1. Ti₂O₃ (0001) [R3̄c]/Pr₂O₂S (0001) [P3̄m1] interface: r2SCAN+rVV10 minimum atom–atom distance between film and substrate 1.87 Å, interface dipole barrier 2.07 eV
2. Ra (100) [Im3̄m]/SiO₂ (100) [I4̄2d] interface: r2SCAN+rVV10 minimum atom–atom distance between film and substrate 2.64 Å
3. ZnGa₂O₄ (100) [Fd3̄m]/BaZrN₂ (001) [P4/nmm] interface: r2SCAN+rVV10 minimum atom–atom distance between film and substrate 1.89 Å, interface dipole barrier 2.98 eV
4. YH₂ (111) [Fm3̄m]/Ta₂O₅ (100) [C2/c] interface: r2SCAN+rVV10 minimum atom–atom distance between film and substrate 2.00 Å, interface dipole barrier -1.65 eV
5. HfB₂ (112̄0) [P6/mmm]/SiO₂ (001) [I4̄2d] interface, lattice match 3: r2SCAN+rVV10 minimum atom–atom distance between film and substrate 1.40 Å
6. CoGa₃ (111) [P4₂/mnm]/TiS₂ (0001) [P3̄m1] interface: r2SCAN+rVV10 minimum atom–atom distance between film and substrate 2.18 Å, interface dipole barrier -1.24 eV
7. HfMo₂ (111) [Fd3̄m]/GeO₂ (101) [P4₂/mnm] interface: r2SCAN+rVV10 minimum atom–atom distance between film and substrate 1.98 Å
8. ScPt (110) [Pm3̄m]/AlInN₂ (100) [Pmc2₁] [wurtzite (11-20)] interface: r2SCAN+rVV10 minimum atom–atom distance between film and substrate 1.99 Å, interface dipole barrier -0.285 eV
9. Ge (100) [Fd3̄m]/AgLaOS (001) [P4/nmm] interface: r2SCAN+rVV10 minimum atom–atom distance between film and substrate 2.55 Å, interface dipole barrier 1.11 eV
10. CoGe₂ (110) [Cmce]/CuGaSe₂ (101) [I4̄2d] interface: r2SCAN+rVV10 minimum atom–atom distance between film and substrate 2.21 Å
11. I-42d CdSnP2(100) on I-42d MgGeAs2(100), fit 2: r2SCAN+rVV10 d_min across the interface 2.36 Å
12. Ag (100) [Fm3̄m]/Ba₃P₂O₈ (0001) [R3̄m] interface, lattice match 2: r2SCAN+rVV10 minimum atom–atom distance between film and substrate 3.01 Å, interface dipole barrier 1.51 eV
13. Al (111) [Fm3̄m]/B (101̄1) [R3̄m] interface, lattice match 2: r2SCAN+rVV10 minimum atom–atom distance between film and substrate 2.13 Å, interface dipole barrier -0.586 eV
14. Ta (110) [Im3̄m]/Al₂O₃ (0001) [R3̄c] interface, lattice match 3: r2SCAN+rVV10 minimum atom–atom distance between film and substrate 2.35 Å, interface dipole barrier 1.58 eV
15. TaN (100) [Fm3̄m]/Cu₂CdSiTe₄ (001) [I4̄2m] interface: r2SCAN+rVV10 minimum atom–atom distance between film and substrate 1.98 Å, interface dipole barrier -0.75 eV
16. Fm-3m PtSn2(111) on I-42m Cu2WS4(001): r2SCAN+rVV10 minimum atom–atom distance between film and substrate 2.87 Å, interface dipole barrier -0.20 eV